Computed values

rhombohedral AgCu2Sn3 (R-3c, #167) by r2SCAN+SOC → volume of the conventional unit cell (hexagonal axes, Z = 6) 724.8 Å³
orthorhombic SnTiS4 (Imma, #74) by PET-OMAD-S (machine-learned potential) → volume of the conventional unit cell 505.3 Å³, number of formula units Z 4
bcc molybdenum by DFT-PBEsol → volume of the conventional unit cell (2 atoms) 30.64 Å³
Cu2SiTe3 (C2221) by DFT-r2SCAN → volume of the conventional unit cell (Z = 4) 623.5 Å³, volume per atom 25.98 Å³
cubic boron arsenide by DFT-HSE06 → volume of the conventional unit cell 108.6 Å³, number of formula units Z 4, volume per atom 13.58 Å³
Ta3WTe2S6 (Imm2) by rev-vdW-DF2 → volume of the conventional unit cell (Z = 2) 503.5 Å³
hexagonal Gd5Si3 (P63/mcm, #193) by B3LYP → volume of the conventional unit cell (Z = 2) 422.9 Å³
monoclinic rhodium diarsenide (P21/c, #14) by DFT-r2SCAN → volume of the conventional unit cell (Z = 4) 209.6 Å³
tetragonal InCu2BS4 (I-4, #82) by SevenNet-0 (machine-learned potential) → volume of the conventional unit cell 282.1 Å³, number of atoms in the cell 16
double perovskite RuNiY2O6 by PBE+U → volume of the conventional unit cell (Z = 2) 230.8 Å³
monoclinic V3CrZn4Mg24O32 (C2/m, #12) by r2SCAN+U → volume of the conventional unit cell 1216 Å³, number of formula units Z 2
cubic Ni4LiSb (F-43m, #216) by r2SCAN+rVV10 → volume of the conventional unit cell 300.0 Å³, number of atoms in the cell 24